Simulation summary

r²SCAN+rVV10 predicts that the Au(110)/single-layer ZrS2 contact has an unrelaxed separation energy per unit area of 0.804 J m-2, an interface distance d of 2.349 angstrom and a work function Φ of the contact of 5.002 eV.
r²SCAN+rVV10 gives the Pt3Sn(111)/single-layer GeSe contact (remark: the sheet didn't stay whole) an unrelaxed separation energy per unit area of 1.924 J m-2, an interface distance d of 2.588 angstrom, a work function Φ of the contact of 5.245 eV and a vacuum-level shift ΔE_vac upon sheet adsorption of -0.464 eV.
r²SCAN+rVV10 predicts that the Ti(0001)/single-layer GeSe contact (remark: the sheet didn't stay whole) has an unrelaxed separation energy per unit area of 4.85 J m-2, an interface distance d of 2.05 angstrom, a work function Φ of the contact of 4.59 eV and a vacuum-level shift ΔE_vac upon sheet adsorption of 0.155 eV.
r²SCAN+rVV10 gives the ZrTe2/single-layer TiS3 contact an unrelaxed separation energy per unit area of 0.290 J m-2, an interface distance d of 3.40 angstrom, a work function Φ of the contact of 5.03 eV and a vacuum-level shift ΔE_vac upon sheet adsorption of 0.0838 eV.
r²SCAN+rVV10 gives the Ca2N/single-layer InSe contact (remark: the sheet didn't stay whole) an unrelaxed separation energy per unit area of 2.52 J m-2, an interface distance d of 2.41 angstrom, a work function Φ of the contact of 3.59 eV and a vacuum-level shift ΔE_vac upon sheet adsorption of 0.954 eV.
r²SCAN+rVV10 gives monolayer arsenene on Td-WTe2 an unrelaxed separation energy per unit area of 0.265 J m-2, an interface distance d of 3.24 angstrom, a work function Φ of the contact of 4.711 eV and a vacuum-level shift ΔE_vac upon sheet adsorption of 0.060 eV.
r²SCAN+rVV10 predicts that monolayer ZrNCl on Sb(0001) has an unrelaxed separation energy per unit area of 0.198 J m-2, an interface distance d of 3.52 angstrom, a work function Φ of the contact of 4.33 eV and a vacuum-level shift ΔE_vac upon sheet adsorption of 0.429 eV.
r²SCAN+rVV10 gives the NbC(100)/single-layer GaS contact an unrelaxed separation energy per unit area of 0.633 J m-2, an interface distance d of 2.86 angstrom, a work function Φ of the contact of 3.68 eV and a vacuum-level shift ΔE_vac upon sheet adsorption of 0.200 eV.
r²SCAN+rVV10 gives the Bi(01-12)/single-layer ZrSe3 contact (remark: the sheet didn't stay whole) an unrelaxed separation energy per unit area of 0.554 J m-2, an interface distance d of 3.42 angstrom and a work function Φ of the contact of 4.19 eV.
r²SCAN+rVV10 gives the Fe(110)/single-layer WS2 contact an unrelaxed separation energy per unit area of 1.33 J m-2, an interface distance d of 2.19 angstrom, a work function Φ of the contact of 4.98 eV and a vacuum-level shift ΔE_vac upon sheet adsorption of -0.396 eV.
r²SCAN+rVV10 predicts that the Y(0001)/single-layer HfSe2 contact (remark: the sheet didn't stay whole) has an unrelaxed separation energy per unit area of 2.39 J m-2, an interface distance d of 2.01 angstrom, a work function Φ of the contact of 3.24 eV and a vacuum-level shift ΔE_vac upon sheet adsorption of 1.46 eV.
r²SCAN+rVV10 gives monolayer ZrNCl on Ag(110) an unrelaxed separation energy per unit area of 0.467 J m-2, an interface distance d of 2.696 angstrom, a work function Φ of the contact of 4.189 eV and a vacuum-level shift ΔE_vac upon sheet adsorption of 0.497 eV.
r²SCAN+rVV10 gives the Pd(100)/single-layer ZrSe2 contact an unrelaxed separation energy per unit area of 1.48 J m-2, an interface distance d of 2.16 angstrom, a work function Φ of the contact of 5.18 eV and a vacuum-level shift ΔE_vac upon sheet adsorption of 0.0203 eV.
r²SCAN+rVV10 gives the Sn(101)/single-layer PdSe2 contact an unrelaxed separation energy per unit area of 0.555 J m-2, an interface distance d of 2.601 angstrom, a work function Φ of the contact of 4.215 eV and a vacuum-level shift ΔE_vac upon sheet adsorption of 0.319 eV.
r²SCAN+rVV10 gives the 1T-TaS2/single-layer ZrS2 contact an unrelaxed separation energy per unit area of 0.259 J m-2, an interface distance d of 3.23 angstrom, a work function Φ of the contact of 5.19 eV and a vacuum-level shift ΔE_vac upon sheet adsorption of 0.185 eV.
r²SCAN+rVV10 predicts that the Pt(110)/single-layer GeS contact (remark: the sheet didn't stay whole) has an unrelaxed separation energy per unit area of 3.71 J m-2, an interface distance d of 1.47 angstrom, a work function Φ of the contact of 5.43 eV and a vacuum-level shift ΔE_vac upon sheet adsorption of -1.12 eV.
r²SCAN+rVV10 gives the Ti2CCl2/single-layer BiOCl contact an unrelaxed separation energy per unit area of 0.228 J m-2, an interface distance d of 3.165 angstrom, a work function Φ of the contact of 4.605 eV and a vacuum-level shift ΔE_vac upon sheet adsorption of 0.056 eV.
r²SCAN+rVV10 predicts that monolayer PtSe2 on Ta(100) (remark: the sheet didn't stay whole) has an unrelaxed separation energy per unit area of 4.58 J m-2, an interface distance d of 1.91 angstrom, a work function Φ of the contact of 3.96 eV and a vacuum-level shift ΔE_vac upon sheet adsorption of 1.27 eV.
r²SCAN+rVV10 predicts that the Ti(10-11)/single-layer ZrS3 contact (remark: the sheet didn't stay whole) has an unrelaxed separation energy per unit area of 6.76 J m-2, an interface distance d of 1.45 angstrom, a work function Φ of the contact of 4.07 eV and a vacuum-level shift ΔE_vac upon sheet adsorption of 0.640 eV.
r²SCAN+rVV10 gives the CoSi2(111)/single-layer SnSe contact (remark: the sheet didn't stay whole) an unrelaxed separation energy per unit area of 1.03 J m-2, an interface distance d of 2.43 angstrom, a work function Φ of the contact of 5.29 eV and a vacuum-level shift ΔE_vac upon sheet adsorption of -0.850 eV.
r²SCAN+rVV10 gives the Cu(110)/single-layer SnS2 contact (remark: the sheet didn't stay whole) an unrelaxed separation energy per unit area of 3.42 J m-2, a work function Φ of the contact of 4.48 eV and a vacuum-level shift ΔE_vac upon sheet adsorption of 1.13 eV.
r²SCAN+rVV10 gives the NbN(100)/single-layer GaSe contact an unrelaxed separation energy per unit area of 0.862 J m-2, an interface distance d of 2.78 angstrom, a work function Φ of the contact of 3.15 eV and a vacuum-level shift ΔE_vac upon sheet adsorption of 0.551 eV.
r²SCAN+rVV10 gives the VN(100)/single-layer α-In2Se3 (tetrahedral In down) contact an unrelaxed separation energy per unit area of 0.425 J m-2, an interface distance d of 3.10 angstrom, a work function Φ of the contact of 3.80 eV and a vacuum-level shift ΔE_vac upon sheet adsorption of 1.58 eV.
r²SCAN+rVV10 gives the Au(110)/single-layer SnSe contact an unrelaxed separation energy per unit area of 1.08 J m-2, an interface distance d of 2.54 angstrom, a work function Φ of the contact of 4.97 eV and a vacuum-level shift ΔE_vac upon sheet adsorption of -0.780 eV.